First-principles data

| crystal | space group | system | method | computed band gap [eV] |
|---|---|---|---|---|
| ThPo2Br2(001) slab | C2/m, monoclinic | 6.7 Å thin film | HSE | 1.5 |
| Au3Pd4Y | Pmma, orthorhombic | - | HSE | 0.0 |